rhombohedral Ag₃SiO₄ (space group #161), neutral oxygen vacancy defect (VO), in the oxygen-rich limit by r2SCAN meta-GGA -> formation energy 1.4 eV